Simulation summary

Task: estimate the HSE result for AlTi2O5 (space group Cmcm, no. 63).
Answer: calculated minimum direct band gap 0.54 eV

Task: estimate the r²SCAN result for orthorhombic ReO2.
Answer: calculated minimum direct band gap 0.61 eV and calculated E_gap with SO coupling 0.10 eV

Task: estimate the HSE result for Cs2NbO4H (space group Cmc21, no. 36).
Answer: calculated minimum direct band gap 5.45 eV and calculated E_gap with SO coupling 5.35 eV

Q: What does HSE give for PuOCl (space group R-3m, no. 166)?
A: The calculated minimum direct band gap is 3.04 eV.

Task: estimate the r2SCAN+U result for MnHfO4 (space group P2/c, no. 13).
Answer: calculated minimum direct band gap 2.16 eV and calculated E_gap with SO coupling 1.97 eV

Q: What does HSE give for Rb2PtP2 (space group Cmcm, no. 63)?
A: The calculated minimum direct band gap is 1.54 eV, the calculated E_gap with SO coupling is 1.41 eV and the calculated min. direct gap (incl. SOC) is 1.53 eV.

Q: What does HSE give for Tl2Ra2Cu2HgO8 (space group I4mm, no. 107)?
A: The calculated minimum direct band gap is 1.74 eV.

Q: What does HSE give for K3Cu3Ta2S8 (space group C2/c, no. 15)?
A: The calculated minimum direct band gap is 3.33 eV, the calculated E_gap with SO coupling is 3.17 eV and the calculated min. direct gap (incl. SOC) is 3.30 eV.